DFT results

Q: What does PBEsol give for AgBeCuGeS<sub>4</sub> (space group I-4, tetragonal)?
A: The cell volume (16 atoms) is 288.5 Å³ and the volume per atom is 18.03 Å³.

Task: estimate the PBEsol result for MnP-type chromium phosphide (space group Pnma, orthorhombic).
Answer: unit-cell volume 93.80 Å³, number of formula units Z 4 and volume per atom 11.73 Å³

Q: What does PBEsol give for CNRuW (space group I4<sub>1</sub>md, tetragonal)?
A: The unit-cell volume is 167.9 Å³, the number of atoms in the cell is 16 and the volume per atom is 10.50 Å³.

Q: What does r²SCANh give for AlHRaSi (space group P6<sub>3</sub>mc, hexagonal)?
A: The volume of the conventional unit cell is 179.8 Å³ and the number of atoms in the cell is 8.

Task: estimate the GAM result for niobium (space group Fddd, orthorhombic).
Answer: conventional cell volume (8 atoms) 148.4 Å³

Q: What does PBEsol give for Ag<sub>2</sub>Mn<sub>2</sub>NiO<sub>6</sub> (space group R3, rhombohedral)?
A: The cell volume (hexagonal axes, Z = 3) is 366.3 Å³.

Task: estimate the SevenNet-l3i5 (machine-learned potential) result for AgGa<sub>4</sub>Ni (space group P4/mmm, tetragonal) (remark: doubtful: it relaxed to a cell whose proportions differ from the given one's by over 8%).
Answer: conventional cell volume (6 atoms) 106.0 Å³

Q: What does HSE06 give for Ti3Ir2CoAl3 (space group P-62m)?
A: The volume of the unit cell is 130.9 Å³ and the number of atoms in the cell is 9.

Q: What does r²SCAN+rVV10 give for Cl<sub>6</sub>Pb<sub>2</sub>V (space group C2/m, monoclinic)?
A: The unit cell volume is 457.2 Å³ and the number of formula units Z is 2.

Q: What does rev-vdW-DF2 give for As<sub>4</sub>Se<sub>7</sub>Sn (space group P-3m1, trigonal)?
A: The unit cell volume (Z = 1) is 283.1 Å³.

Task: estimate the HSE06 result for Ti2CGe MAX phase (space group P63/mmc).
Answer: volume of the conventional unit cell (Z = 2) 104.8 Å³

Q: What does r²SCAN+rVV10 give for Cl<sub>6</sub>PtW (space group P-1, triclinic)?
A: The cell volume V (Z = 4) is 728.0 Å³ and the volume per atom is 22.75 Å³.

Q: What does r²SCAN give for HfN<sub>4</sub>Sc<sub>4</sub> (space group R-3m, rhombohedral)?
A: The cell volume (hexagonal axes, 27 atoms) is 348.8 Å³.

Q: What does AM05 give for NaCl-type lanthanum phosphide?
A: The cell volume is 214.0 Å³ and the number of formula units Z is 4.

Task: estimate the r²SCAN result for calcium cyanamide (space group R-3m, rhombohedral).
Answer: unit cell volume (hexagonal axes) 174.6 Å³ and number of formula units Z 3

Q: What does HSE06 give for NRe<sub>3</sub> (space group P-6m2, hexagonal)?
A: The unit cell volume (4 atoms) is 48.16 Å³ and the volume per atom is 12.04 Å³.

Task: estimate the PBE result for InGa3Al2As6 (space group P3m1).
Answer: volume of the conventional unit cell 295.3 Å³, number of formula units Z 1 and volume per atom 24.60 Å³

Task: estimate the RPBE result for BiHf<sub>2</sub>KO<sub>6</sub> (space group Amm2, orthorhombic).
Answer: volume of the conventional unit cell 297.0 Å³ and number of formula units Z 2

Q: What does LDA give for Cs2TiIBr4Cl (space group I4mm)?
A: The unit cell volume (18 atoms) is 562.3 Å³.

Task: estimate the GFN1-xTB (tight binding) result for c-boron arsenide.
Answer: unit cell volume (8 atoms) 104.4 Å³

Q: What does rev-vdW-DF2 give for HfN<sub>3</sub>NbZr (space group Imm2, orthorhombic)?
A: The unit cell volume (12 atoms) is 136.8 Å³ and the volume per atom is 11.40 Å³.

Q: What does SevenNet-l3i5+D3(BJ) (machine-learned potential) give for Cl<sub>2</sub>H<sub>5</sub>P (space group Imm2, orthorhombic)?
A: The volume of the conventional unit cell (Z = 2) is 285.3 Å³.

Q: What does rSCAN give for perovskite strontium ferrate(IV)?
A: The cell volume (Z = 1) is 55.98 Å³ and the volume per atom is 11.20 Å³.

Task: estimate the PBE result for SSeTeZn<sub>3</sub> (space group P3m1, trigonal).
Answer: conventional cell volume 146.1 Å³ and number of formula units Z 1

Task: estimate the PBEsol result for GaInP<sub>2</sub> (space group Pmmn, orthorhombic).
Answer: volume of the unit cell (8 atoms) 177.1 Å³

Q: What does rev-vdW-DF2 give for HfCuSiAs (space group P4/nmm)?
A: The unit cell volume (Z = 2) is 127.1 Å³ and the volume per atom is 15.89 Å³.

Q: What does r²SCAN give for C<sub>7</sub>Si<sub>4</sub>Zr<sub>3</sub> (space group R3m, rhombohedral)?
A: The unit-cell volume (hexagonal axes) is 540.1 Å³ and the number of formula units Z is 3.

Task: estimate the PBEsol result for In2GaSb3 (space group P3m1).
Answer: conventional cell volume (Z = 1) 195.6 Å³

Task: estimate the vdW-DF-cx result for Pt6HfGe4 (space group P-6m2).
Answer: unit cell volume 179.0 Å³, number of formula units Z 1 and volume per atom 16.27 Å³

Q: What does PBE give for cubic zirconium nitride?
A: The unit-cell volume is 96.94 Å³, the number of formula units Z is 4 and the volume per atom is 12.12 Å³.

Task: estimate the r²SCAN result for Ga<sub>3</sub>Ta<sub>2</sub> (space group C2/m, monoclinic).
Answer: unit cell volume (10 atoms) 162.7 Å³ and volume per atom 16.27 Å³

Q: What does PET-OMat-S (machine-learned potential) give for Al<sub>2</sub>Au<sub>2</sub>TiZr (space group C2/m, monoclinic)?
A: The volume of the conventional unit cell (12 atoms) is 210.1 Å³.